First-principles data

P-doped ZnTe (10^19.2 cm⁻³) grown at 400 °C with an anion share of 0.3 / VASP (PBEsol with hybrid band edges) / log₁₀ of the free-hole density nh in cm⁻³: 19.20 / acceptor binding energy: 0.0447 eV / common logarithm of the compensating charge per cubic centimetre: 16.89 / chemical-potential supersaturation: 0.554 eV
Be-doped GaAs (10^15.9 cm⁻³) grown at 900 °C with an anion share of 0.8 / VASP (PBEsol with hybrid band edges) / log₁₀ of the free-hole density nh in cm⁻³: 13.70 / common logarithm of the compensating charge per cubic centimetre: 16.07 / decimal logarithm of the solubility in atoms per cubic centimetre: 20.23 / chemical-potential supersaturation: -1.78 eV
4H polytype of SiC containing 10^19.95 Al atoms/cm³ and 10^20.7 Ge atoms/cm³ as dopants after growth at 2075 °C with anion share 0.9 / VASP (PBEsol with hybrid band edges) / log₁₀ of the free-hole density nh in cm⁻³: 18.11 / acceptor binding energy: 0.354 eV / common logarithm of the compensating charge per cubic centimetre: 17.47 / chemical-potential supersaturation: 0.0480 eV
4H-SiC, doped with 10^20.1 cm⁻³ Al, grown at 1600 °C with anion share 1 and 10^0 bar of hydrogen / VASP (PBEsol with hybrid band edges) (remark: hydrogen from H2 or its compound with the anion, whichever gives it the lower chemical potential) / log₁₀ of the free-hole density nh in cm⁻³: 17.44 / common logarithm of the compensating charge per cubic centimetre: 18.18 / chemical-potential supersaturation: 0.385 eV
SnS with a SnSe content of 50% and sodium doping of 10^19.6 cm⁻³, for a growth temperature of 625 °C and an anion share of 0.7 / VASP (PBEsol with hybrid band edges) / log₁₀ of the free-hole density nh in cm⁻³: 19.63 / common logarithm of the compensating charge per cubic centimetre: 15.61 / decimal logarithm of the solubility in atoms per cubic centimetre: 20.28 / chemical-potential supersaturation: -0.277 eV
BP doped to 10^18 cm⁻³ with beryllium, grown at 1100 °C in 10^−3 bar of hydrogen with the anion chemical potential a fraction 0.35 of the way from the anion-poor to the anion-rich limit, and subsequently annealed at 575 °C / VASP (PBEsol) / log₁₀ of the free-hole density nh in cm⁻³: 17.83 / acceptor binding energy: 0.0710 eV / chemical-potential supersaturation: -0.655 eV
WS2, doped with 10^19.47 cm⁻³ Ta, grown at 750 °C with anion share 0.6 / HSE06 defect energies with mass action / log₁₀ of the free-hole density nh in cm⁻³: 18.23 / chemical-potential supersaturation: -0.620 eV
CuGaSe2:Na (N_Na = 10^18.5 cm⁻³, T_growth = 600 °C, anion share = 0.8, Cu share = 1) / VASP (PBEsol with hybrid band edges) / log₁₀ of the free-hole density nh in cm⁻³: 17.56 / common logarithm of the compensating charge per cubic centimetre: 18.38 / chemical-potential supersaturation: 0.0196 eV
CuScO2, doped with 10^17.8 cm⁻³ Mg, grown at 450 °C with anion share 0 and copper share 1 / VASP (PBEsol with hybrid band edges) / log₁₀ of the free-hole density nh in cm⁻³: 17.18 / common logarithm of the compensating charge per cubic centimetre: 15.3 / chemical-potential supersaturation: -0.0746 eV
CuInSe2:Mg (N_Mg = 10^18 cm⁻³, T_growth = 950 °C, anion share = 0.8, Cu share = 1) / VASP (PBEsol with hybrid band edges) / log₁₀ of the free-hole density nh in cm⁻³: 18.14 / common logarithm of the compensating charge per cubic centimetre: 19.86
Ge, doped with 10^19.8 cm⁻³ Ga, grown at 900 °C / HSE (25% exact exchange in Si, 33% in Ge) defect energies with mass action / log₁₀ of the free-hole density nh in cm⁻³: 19.80 / decimal logarithm of the solubility in atoms per cubic centimetre: 20.72 / chemical-potential supersaturation: -0.619 eV
C-doped GaAs–40% AlAs (doping level 10^16.1 cm⁻³) annealed at 400 °C after growth at 500 °C in 10^−1 bar of hydrogen at anion share 0.2 / our DFT code (r2SCAN) / log₁₀ of the free-hole density nh in cm⁻³: 16.10 / acceptor binding energy: 0.0357 eV / chemical-potential supersaturation: 0.576 eV